{"formula": "CdZnGe2P4", "sg": "No. 82", "case": "gap: HSE06, wavelength: 589, thickness: 500", "xc": "r2SCAN+rVV10 with independent particles and HSE06's gap, where absorption reaches 1 per μm", "remark": "by direct transitions alone, 0.18 eV above the indirect gap", "absorption onset (α = 1 μm⁻¹) [eV]": 2.05}
{"formula": "RbSb", "sg": "No. 19", "xc": "r2SCAN with independent particles and HSE06's gap, where absorption reaches 1 per μm", "absorption onset (α = 1 μm⁻¹) [eV]": 1.12}